DFT results

Crystal	Space group	Theory	Remark	Magnetic moment per formula unit [μB]
Rb2Li3FeO4	Ibam	PBE+U	another spin order may be lower	5.0
YNbSi	P4/nmm	r²SCAN	-	0.67